Calculated properties

crystal  space group  theory  R(450 nm) [%]  R(550 nm) [%]  R(633 nm) [%]  R(650 nm) [%]
intermetallic BaGaBi$_{2}$  #123  r2SCAN+rVV10  69  71  72  72
ThCr2Si2-type SmNi₂As₂  -  r2SCAN  39  49  53  53
intermetallic Zr$_{2}$Cu$_{5}$Zn$_{5}$  #47  r2SCAN  45  54  64  65
intermetallic Mg$_{6}$PtGa$_{2}$  #189  r2SCAN  70  76  78  78
terbium monosulfide  #225  r2SCAN  49  81  88  89
NbHfGeC  #164  r2SCAN  49  50  49  49
intermetallic Cu$_{6}$Ag  #139  r2SCAN  59  67  73  75
calcium gold aluminum silicide Ca$_{2}$Au$_{4}$AlSi$_{3}$  #115  r2SCAN  45  44  50  51
intermetallic Ba$_{2}$Ca$_{2}$Mg$_{15}$  #166  r2SCAN  72  78  79  79
magnesium titanium sulfide MgTi$_{4}$S$_{8}$  #12  r2SCAN  21  32  37  37
barium iridium germanide BaIr$_{2}$Ge$_{2}$  #139  r2SCAN  43  41  50  52
intermetallic NbMn$_{4}$Pt  #216  r2SCAN  55  60  62  62